Calculated properties

rhombohedral Y2ScInS6 in No. 146, fluorine on the sulfur site, 9b site (0.04, 0.35, 0.77), under growth conditions most favorable to the defect / r²SCAN with HSE06 band edges / ΔEf(q = +1) with the Fermi energy at the VBM: -0.89 eV / ΔEf(q = -1) with the Fermi energy at the VBM: 3.83 eV
monoclinic V2Ru2SbAs in No. 6 / r²SCAN / E_f: -0.4 eV per atom
Mg3Cd2ZnTe6 in P-4m2 / HSE06 / theoretical minimum direct band gap: 2.334 eV
monoclinic Sr2MnNbO6 in No. 12 / r²SCAN+U / normalized volume derivative of the magnetic moment, (V/M)(dM/dV): 0.22 / bulk modulus of elasticity: 154 GPa
orthorhombic Ag2SbSe3 in No. 36 / r²SCAN+rVV10 / resistivity × MFP, worst axis: 58.6 ×10⁻¹⁶ Ω m²
monoclinic ZrTi2Ni2Pd2As4 in No. 6 / HSE06 + SOC / electrical conductivity per relaxation time σ/τ of the undoped material at 300 K: 17 ×10¹⁸ per Ω m s / electrical conductivity per relaxation time σ/τ of the undoped material at 600 K: 20 ×10¹⁸ per Ω m s / electrical conductivity per relaxation time σ/τ of the undoped material at 900 K: 24 ×10¹⁸ per Ω m s
NaLiSnF6 in P-31c / r²SCAN / atomic volume: 13 Å³ per atom
orthorhombic MnGa(011) slab in No. 51 / r²SCAN / work function φ: 4.5 eV
Nb3V3Pt2 in R32, (10-10) surface, 10.1 Å film / N12 / work function φ: 3.8 eV
orthorhombic SrPdS2 in No. 63 / r²SCAN / me* (DOS): 1.3 m₀ / NC (300 K): 3.9e+19 per cm³ / spacing of the two lowest CBs: 0.77 eV / valence-band hole effective mass: 1.9 m₀ / m*_DOS,h: 6.6 m₀ / valence-band effective DOS at 300 K: 4.2e+20 per cm³
Zn2GeSiAs4 in I-42m, electrons / HSE06 + SOC / thermopower S with 1e+18 carriers/cm³ at 600 K: -340 uV/K / thermopower S with 1e+19 carriers/cm³ at 600 K: -234 uV/K / thermopower S with 1e+20 carriers/cm³ at 600 K: -92 uV/K
Pd6SnSb in P4/mmm / r²SCAN / nearest-neighbour Pd–Pd distance: 2.82 Å / nearest-neighbour bond length d(Pd–Sn): 2.83 Å / nearest-neighbour bond length d(Pd–Sb): 2.84 Å